Simulation summary

hcp rhodium (Rh) (P63/mmc) by PBEsol+DMFT -> electronic specific heat coefficient C_el/T 4.748 mJ/(mol K²) [experimental value: Rh (fcc, Fm-3m): Sommerfeld coefficient = 4.7 mJ/(mol K²)]
monoclinic SnAuSr2 (P21/m) by DFT-r2SCAN -> energy above the hull (EAH) 54 meV atom⁻¹, cohesive energy 3.32 eV/atom, total DOS at the Fermi energy 0.56 per eV per atom, Sommerfeld parameter γ from the bare DOS at E_F 5.32 mJ/(mol K²), D_calc 6.29 g/cm3, ΔE_f with SOC -0.759 eV/atom
Zr2Ta2Ru (I4/mmm) by DFT-r2SCAN -> energy above the hull (EAH) 86 meV atom⁻¹, cohesive energy 6.94 eV/atom, total DOS at the Fermi energy 0.97 per eV per atom, Sommerfeld parameter γ from the bare DOS at E_F 11.45 mJ/(mol K²), D_calc 11.5 g/cm3, ΔE_f with SOC -0.228 eV/atom
rhombohedral YLa3Ba3Se8 (R-3m) by r2SCAN+rVV10 -> energy above the hull (EAH) 48 meV atom⁻¹, cohesive energy 5.32 eV/atom, total DOS at the Fermi energy 0.33 per eV per atom, Sommerfeld parameter γ from the bare DOS at E_F 11.6 mJ/(mol K²), D_calc 5.23 g/cm3
rhombohedral Ti3MgO6 (R-3) by r2SCAN+DMFT at 600 K -> DMFT magnetic-ion character of the band-edge states (lesser of the two edge values, 0 if there is no gap or a broad band defines it) 0.00 %, electronic heat capacity coefficient by DMFT 24 mJ/(mol K²)
cubic Co2Mg (Fd-3m) by PBEsol+DMFT -> electronic specific heat coefficient C_el/T 60.84 mJ/(mol K²)
α-AgGaO2 (R-3m) by DFT-PBEsol -> average linear thermal expansion coefficient at room temperature 7.941 10⁻⁶/K, average Grüneisen parameter at room temperature 1.296, heat capacity at constant pressure (300 K) 80.64 J/(mol K), S(298.15 K) 89.24 J/(mol K)
trigonal Ti6O (P-31c) by DFT-r2SCAN -> vibrational entropy at 50 K 7.0 J/(mol K), vibrational entropy at 100 K 37.1 J/(mol K), vibrational entropy at 200 K 109.2 J/(mol K), vibrational entropy at 298 K 165.9 J/(mol K), vibrational entropy at 600 K 278.6 J/(mol K), vibrational entropy at 1000 K 365.4 J/(mol K)
monoclinic PuAu2K2Te4 (C2/m) by r2SCAN+rVV10 -> energy above the hull (EAH) 26 meV atom⁻¹, cohesive energy 3.46 eV/atom, total DOS at the Fermi energy 0.40 per eV per atom, Sommerfeld parameter γ from the bare DOS at E_F 8.55 mJ/(mol K²), D_calc 7.37 g/cm3, ΔE_f with SOC -0.874 eV/atom
tetragonal Al2CoMn (P4/mmm) by DFT-r2SCAN -> energy above the hull (EAH) 20 meV atom⁻¹, cohesive energy 4.20 eV/atom, total DOS at the Fermi energy 0.33 per eV per atom, Sommerfeld parameter γ from the bare DOS at E_F 3.12 mJ/(mol K²), D_calc 5.62 g/cm3
tetragonal AlNb2Sb3 (P-4m2) by PBEsol+DMFT -> electronic specific heat coefficient C_el/T 3.312 mJ/(mol K²)
tetragonal zinc orthotitanate (Zn2TiO4) by r2SCAN, quasi-harmonic to first order, at constant pressure, with the electrons' part, if any -> r2SCAN-calculated heat capacity Cp at room temperature 139.3 J/(mol K) [experimental value: Zn2TiO4 (Fd-3m): heat capacity = 32.821 cal/(mol K) (298 K)]
cubic OsAcRb2O6 (Fm-3m) by DFT-r2SCAN -> energy above the hull (EAH) 16 meV atom⁻¹, cohesive energy 5.06 eV/atom, total DOS at the Fermi energy 0.39 per eV per atom, Sommerfeld parameter γ from the bare DOS at E_F 9.2 mJ/(mol K²), D_calc 6.87 g/cm3, ΔE_f with SOC -2.040 eV/atom
orthorhombic PtNbSi (Pnma) by DFT-r2SCAN -> lowest zone-centre optic mode frequency (negative when imaginary) 73.08 1/cm, average linear thermal expansion coefficient at room temperature 7.900 10⁻⁶/K, average Grüneisen parameter at room temperature 2.191, heat capacity at constant pressure (300 K) 69.63 J/(mol K), S(298.15 K) 90.66 J/(mol K)
cubic calcium fluoride (CaF2) by DFT-PBEsol -> lowest zone-centre optic mode frequency (negative when imaginary) 250.3 1/cm, average linear thermal expansion coefficient at room temperature 18.98 10⁻⁶/K, average Grüneisen parameter at room temperature 1.808, heat capacity at constant pressure (300 K) 67.77 J/(mol K), S(298.15 K) 69.60 J/(mol K) [experimental value: linear thermal expansion coefficient = 18.7 10⁻⁶/K, Grüneisen parameter = 1.68 (fluorite, thermodynamic, from thermal expansion, compressibility and specific heat), heat capacity = 69.3 J/(mol K) (313 K), standard entropy = 68.87 J/(mol K) (fluorite, 298 K)]
orthorhombic BiGaAu2 (Pmmn) by DFT-r2SCAN -> energy above the hull (EAH) 26 meV atom⁻¹, cohesive energy 3.09 eV/atom, total DOS at the Fermi energy 0.36 per eV per atom, Sommerfeld parameter γ from the bare DOS at E_F 3.36 mJ/(mol K²), D_calc 12.56 g/cm3, ΔE_f with SOC -0.094 eV/atom
monoclinic AlMo2V2 (C2/m) by DFT-r2SCAN -> energy above the hull (EAH) 99 meV atom⁻¹, cohesive energy 4.99 eV/atom, total DOS at the Fermi energy 0.58 per eV per atom, Sommerfeld parameter γ from the bare DOS at E_F 6.80 mJ/(mol K²), D_calc 7.30 g/cm3
tetragonal Pd3MgLa2As4 (P-4m2) by DFT-r2SCAN -> energy above the hull (EAH) 61 meV atom⁻¹, cohesive energy 4.34 eV/atom, total DOS at the Fermi energy 0.38 per eV per atom, Sommerfeld parameter γ from the bare DOS at E_F 8.9 mJ/(mol K²), D_calc 7.52 g/cm3
non-crystalline iron-cobalt-boron (50 at.% Fe, 38 at.% Co and 12 at.% B) by DFT-r2SCAN (remark: a learned potential made the glass) -> vibrational entropy S_vib at room temperature 3.26 k_B per atom, zero-point energy 43.5 meV atom⁻¹
tetragonal AlInCo2Ir2Hf2 (P-4m2) by PBEsol+DMFT -> electronic specific heat coefficient C_el/T 40.776 mJ/(mol K²)
rhombohedral TiVCN (R3m), P = 7.5 GPa by PBEsol+DMFT -> electronic specific heat coefficient C_el/T 4.672 mJ/(mol K²)
rhombohedral VPu3K3S8 (R-3m) by r2SCAN+rVV10 -> energy above the hull (EAH) 43 meV atom⁻¹, cohesive energy 4.66 eV/atom, total DOS at the Fermi energy 0.49 per eV per atom, Sommerfeld parameter γ from the bare DOS at E_F 17.4 mJ/(mol K²), D_calc 4.80 g/cm3, ΔE_f with SOC -1.759 eV/atom
monoclinic Pb6S5 (C2/m) by r2SCAN+rVV10 -> energy above the hull (EAH) 100 meV atom⁻¹, cohesive energy 3.60 eV/atom, total DOS at the Fermi energy 0.05 per eV per atom, Sommerfeld parameter γ from the bare DOS at E_F 1.3 mJ/(mol K²), D_calc 7.78 g/cm3, ΔE_f with SOC -0.410 eV/atom
orthorhombic InCo2Sc2 (Immm) by DFT-r2SCAN -> energy above the hull (EAH) 106 meV atom⁻¹, cohesive energy 4.27 eV/atom, total DOS at the Fermi energy 0.64 per eV per atom, Sommerfeld parameter γ from the bare DOS at E_F 7.60 mJ/(mol K²), D_calc 6.26 g/cm3
Al-Hf-Y-Zr-O glass (cation ratio Al:Hf:Y:Zr = 29:28:22:21) by r2SCAN+rVV10 (remark: a learned potential made the glass) -> vibrational entropy S_vib at room temperature 2.21 k_B per atom, zero-point energy 72.0 meV atom⁻¹
trigonal RhHf2 (P-3m1) by PBEsol+DMFT -> electronic specific heat coefficient C_el/T 9.852 mJ/(mol K²) [experimental value: RhHf2 (Ti2Ni type, Fd-3m): Sommerfeld coefficient = 8.16 mJ/(mol K²) (as-cast, low-temperature specific heat)]
monoclinic Sn2OF2 (C2/m) by r2SCAN+rVV10 -> vibrational entropy at 50 K 24.0 J/(mol K), vibrational entropy at 100 K 61.5 J/(mol K), vibrational entropy at 200 K 121.0 J/(mol K), vibrational entropy at 298 K 163.0 J/(mol K), vibrational entropy at 600 K 245.0 J/(mol K), vibrational entropy at 1000 K 307.0 J/(mol K)
orthorhombic SiP (Cmc21) by r2SCAN+rVV10 -> vibrational entropy at 50 K 2.4 J/(mol K), vibrational entropy at 100 K 9.4 J/(mol K), vibrational entropy at 200 K 26.0 J/(mol K), vibrational entropy at 298 K 40.4 J/(mol K), vibrational entropy at 600 K 71.2 J/(mol K), vibrational entropy at 1000 K 95.8 J/(mol K) [experimental value: standard entropy = 32.7 J/(mol K) (298 K)]
CoFeAs (P4/nmm) by PBEsol+DMFT -> electronic specific heat coefficient C_el/T 77.76 mJ/(mol K²)
tetragonal Ga3Rh4Fe (P4/mmm) by DFT-r2SCAN -> energy above the hull (EAH) 0.0 meV atom⁻¹, cohesive energy 5.01 eV/atom, total DOS at the Fermi energy 0.28 per eV per atom, Sommerfeld parameter γ from the bare DOS at E_F 5.20 mJ/(mol K²), D_calc 10.44 g/cm3
Ni6ZnP (R-3m) by DFT-r2SCAN -> energy above the hull (EAH) 95 meV atom⁻¹, cohesive energy 4.29 eV/atom, total DOS at the Fermi energy 0.73 per eV per atom, Sommerfeld parameter γ from the bare DOS at E_F 13.76 mJ/(mol K²), D_calc 8.64 g/cm3
tetragonal RhCuCo2Hf4 (P4/mmm) by PBEsol+DMFT -> electronic specific heat coefficient C_el/T 26.824 mJ/(mol K²)